Calculated properties

Calculations on Ga1 Ni1 Rh1 Ta1 in I-4m2, No. 119 with r²SCAN yield a calculated band gap of 0.00 eV. Calculations on In3 S6 Sc1 (010) in P21/m, No. 11 (5.7 Å film) with HSE06 yield a calculated band gap of 2.06 eV. Calculations on Ba3 Hf1 O9 Ti1 Zr1 in P3m1, No. 156 (+2% biaxial strain in the (0001) plane) with M06-SX yield a calculated band gap of 4.47 eV. Calculations on ordered Zr2.5Ti0.5GaC in Amm2, No. 38 with PBEsol+DMFT yield a calculated band gap of 0.00 eV. With HSE06, we obtain for HgPuH2Cl8 in P-1 a calculated band gap of 2.47 eV. Calculations on Hg1 Ir2 O6 Pd1 in Cmmm, No. 65 with HSE06 yield a calculated band gap of 0.00 eV. With HSE06, we obtain for As1 Ba1 F1 Zn1 in P4/nmm, No. 129 a calculated band gap of 1.00 eV. Calculations on Al1 H4 K1 in Pnma, No. 62 with HSE06 yield a calculated band gap of 6.22 eV. Calculations on Ag1 Br4 Cl4 Cu3 in C2/m, No. 12 with HSE06+D3(BJ) yield a calculated band gap of 0.00 eV. Calculations on Bi1 In2 Ni2 Sb1 in P-4m2, No. 115 with PBEsol+DMFT yield a calculated band gap of 0.00 eV. Calculations on Br4 Na2 Ni1 in Cmmm, No. 65 with HSE06 yield a calculated band gap of 3.69 eV. Calculations on K3H2I3 in C2/m with HSE06 yield a calculated band gap of 5.30 eV.